DFT results

Task: estimate the TM result for the francium silver copper selenide FrAgCu2Se2 [C2/m].
Answer: unit cell volume 362.4 Å³ and number of formula units Z 2

Q: What does r2SCAN give for the indium gallium aluminum antimonide InGa4AlSb6 [P3m1]?
A: The volume of the conventional unit cell is 360.3 Å³, the number of atoms in the cell is 12 and the volume per atom is 30.02 Å³.

Task: estimate the PBEsol result for germanium ditelluride (GeTe2) [Pbcn].
Answer: unit-cell volume (12 atoms) 346.0 Å³ and volume per atom 28.83 Å³

Q: What does LDA give for the cadmium cobalt oxide CdCoO2 [R3m] (remark: not the ground state)?
A: The volume of the unit cell (hexagonal axes) is 154.9 Å³ and the number of atoms in the cell is 12.

Task: estimate the PBEsol result for Zr3FeCu [Fmmm].
Answer: cell volume V (Z = 8) 715.8 Å³ and volume per atom 17.90 Å³

Q: What does r2SCAN give for Ag1 Au1 Sn1 Te4 Ti1 [C2]?
A: The cell volume V is 530.1 Å³ and the number of atoms in the cell is 16.

Task: estimate the r2SCAN+rVV10 result for Cl1 Fe1 H1 O1 [C2/m].
Answer: unit cell volume (Z = 4) 209.0 Å³

Q: What does HSE06 give for the rubidium copper manganese telluride RbCuMnTe2 [I-4m2]?
A: The unit cell volume is 300.4 Å³, the number of atoms in the cell is 10 and the volume per atom is 30.04 Å³.

Q: What does r2SCAN+rVV10 give for the sodium platinum bromide Na2PtBr5 [Cmcm]?
A: The cell volume is 932.5 Å³, the number of atoms in the cell is 32 and the volume per atom is 29.14 Å³.

Q: What does PET-OMAD-S+D3(BJ) (machine-learned potential) give for 2H-tungsten diselenide?
A: The unit cell volume (6 atoms) is 113.0 Å³ and the volume per atom is 18.83 Å³.

Task: estimate the optPBE-vdW result for Be2 Li3 Na1 S2 Te2 [Cm].
Answer: cell volume 395.1 Å³ and number of formula units Z 2

Q: What does r2SCAN give for the lithium copper phosphide Li2CuP [P6_3/mmc]?
A: The volume of the unit cell is 107.0 Å³, the number of formula units Z is 2 and the volume per atom is 13.37 Å³.

Q: What does PBEsol give for simple cubic antimony?
A: The volume of the conventional unit cell is 28.87 Å³ and the number of atoms in the cell is 1.

Task: estimate the rVV10 result for B19 VPt.
Answer: volume of the conventional unit cell 58.17 Å³, number of atoms in the cell 4 and volume per atom 14.54 Å³

Q: What does non-SCC DFTB (tight binding) give for orthorhombic tridymite (silica) [C222_1]?
A: The unit cell volume (Z = 8) is 333.7 Å³.

Q: What does r2SCAN give for the Y-Au-Zn compound Y3Au2Zn [P4/mmm]?
A: The conventional cell volume (Z = 1) is 137.3 Å³.

Task: estimate the PET-OMAD-S (machine-learned potential) result for Al4 As3 In1 Sb2 [Imm2].
Answer: cell volume V 526.4 Å³ and number of formula units Z 2

Q: What does PBEsol give for the indium gallium aluminum arsenide In2Ga3AlAs6 [P3m1]?
A: The cell volume is 294.0 Å³, the number of atoms in the cell is 12 and the volume per atom is 24.50 Å³.

Task: estimate the SevenNet-l3i5 (machine-learned potential) result for HfZrCo2Ni2Zn2 [P-4m2].
Answer: unit cell volume 112.0 Å³, number of atoms in the cell 8 and volume per atom 14.00 Å³

Task: estimate the optB88-vdW result for the lanthanum gold sulfide La5AuS8 [I-4].
Answer: conventional cell volume (Z = 2) 670.8 Å³

Q: What does LDA give for Se1 Te1 W1 [P-3m1]?
A: The cell volume is 130.4 Å³, the number of formula units Z is 2 and the volume per atom is 21.73 Å³.

Task: estimate the r2SCAN result for Cr3Si-type Mo3Al.
Answer: cell volume 121.0 Å³ and number of atoms in the cell 8

Q: What does PBEsol give for Br12 Cs4 Ge1 Sn1 [R-3m]?
A: The unit cell volume (hexagonal axes) is 1856 Å³ and the number of formula units Z is 3.

Task: estimate the PBEsol result for gallium phosphate (GaPO4) [I-4].
Answer: volume of the conventional unit cell 180.8 Å³ and number of formula units Z 2